DFT results

PBEsol+DMFT predicts that MnFe4Co4Ni (space group P4mm) has a Sommerfeld coefficient γ of 142.4 mJ/(mol K²).